First-principles data

double perovskite Ba<sub>2</sub>InNbO<sub>6</sub>; HSE; total magnetic moment 0.00 μB per formula unit
TaCr2S6 [C2/m]; r2SCAN-L (remark: other calculations of this phase find no net moment); total magnetic moment 5.08 μB per formula unit
ScB<sub>2</sub> [I4<sub>1</sub>/amd]; r²SCAN; net magnetic moment 0.00 μB per formula unit
CsMnTe<sub>2</sub> [I-4m2]; r²SCAN; total spin moment per formula unit 4.0 μB
Co<sub>2</sub>Ni<sub>2</sub>CuRu<sub>2</sub> [Pm]; GGA-PBEsol (remark: another spin order may be lower); magnetic moment per formula unit 2.16 μB
Ba<sub>2</sub>Sr<sub>2</sub>MnFeTa<sub>2</sub>O<sub>12</sub> [C2/m]; r²SCAN; magnetic moment per formula unit 0.00 μB
SiAs<sub>4</sub>S<sub>8</sub> [I-4]; r2SCAN+rVV10; total magnetic moment per formula unit 0.00 μB
SiP [R3m]; r²SCAN; total spin moment per formula unit 0.00 μB
Ga<sub>2</sub>GeSe [I-42d]; r²SCAN; magnetic moment 0.00 μB/formula unit
BaZnOTe [P2<sub>1</sub>/m]; HSEsol; magnetic moment 0.00 μB/formula unit
AgCoF<sub>4</sub> [Cmmm]; r2SCAN+U; total magnetic moment 0.00 μB per formula unit
Ag<sub>2</sub>GeO<sub>3</sub> [P2<sub>1</sub>2<sub>1</sub>2<sub>1</sub>]; r2SCAN+rVV10; total magnetic moment 0.00 μB/formula unit
orthorhombic EuF<sub>3</sub>; BLYP; total spin moment per formula unit 6.0 μB
Sr<sub>3</sub>Fe<sub>2</sub>Ge<sub>4</sub>O<sub>14</sub> [C2]; r²SCAN; total magnetic moment 0.00 μB/formula unit
CoAgSnGe2 [P21]; r²SCAN; net moment 0.3 μB/formula unit
LaCo<sub>2</sub>B<sub>2</sub>C [I4/mmm]; r²SCAN; total magnetic moment 0.00 μB/formula unit
WC-type RuB; r2SCAN+rVV10; net magnetic moment per formula unit 0.00 μB
CuHfO<sub>3</sub> [P-1]; r²SCAN; magnetic moment 0.00 μB/formula unit
NaRh2OsO6 [C2/m]; r²SCAN; total magnetic moment per formula unit 3.0 μB
Na<sub>4</sub>Li<sub>2</sub>PtAs<sub>4</sub> [P4/mnc]; r2SCAN+rVV10; magnetic moment per formula unit 0.00 μB
Zr11Co4In9 [Cmmm]; r²SCAN; magnetic moment 0.00 μB per formula unit
C15 TaCo<sub>2</sub>; r2SCAN+rVV10; magnetic moment 3.10 μB per formula unit
MoAgAsS [P3m1]; r2SCAN+rVV10; total magnetic moment 0.00 μB per formula unit
Zn<sub>8</sub>Ta<sub>7</sub>O<sub>24</sub>(NSO<sub>3</sub>) [Pm]; r2SCANh; total spin moment 0.00 μB/formula unit
Os<sub>2</sub>Rh [P6<sub>3</sub>/mmc]; r²SCAN; net moment per formula unit 0.00 μB
SrCdSn [P-62m]; GGA-PBE; magnetic moment 0.00 μB per formula unit
NbHS<sub>2</sub> [P6<sub>3</sub>/mmc]; r2SCAN+rVV10; total spin moment per formula unit 0.00 μB
Mn<sub>2</sub>NiPdSb<sub>2</sub> [R3m]; RPBE (remark: another spin order may be lower); net magnetic moment 8.01 μB/formula unit
MnCl<sub>3</sub> [R3]; DFT-LDA (remark: other calculations of this phase find no net moment); total magnetic moment 1.0 μB per formula unit
Hg<sub>5</sub>TeSe<sub>4</sub> [P3m1]; r2SCAN+rVV10; net moment 0.00 μB per formula unit
WMoO6 [P21/c]; r2SCAN+U; magnetic moment 0.00 μB/formula unit
NaAlO<sub>2</sub> [P6<sub>3</sub>/mmc]; r²SCAN; magnetic moment 0.00 μB per formula unit